Calculated properties

When cubic intermetallic MnFe15 (space group #221) is calculated with r2SCAN, the zero-point lattice expansion ΔV/V is 0.64 % of volume, the 300 K volume is 11.93 Å3/atom, the ρ(300 K) is 7.76 g/cm3, the static bulk modulus is 157 GPa, the volumetric elastic modulus at 0 K is 153 GPa and the volumetric elastic modulus at 300 K is 148 GPa.
We ran r2SCAN on Mg3Ti2Al18 (space group Fd-3m) and found that its zero-point lattice expansion ΔV/V is 0.78 % of volume, its 300 K volume is 17.39 Å3/atom, its ρ(300 K) is 2.72 g/cm3, its static bulk modulus is 87 GPa, its volumetric elastic modulus at 0 K is 84 GPa and its volumetric elastic modulus at 300 K is 82 GPa.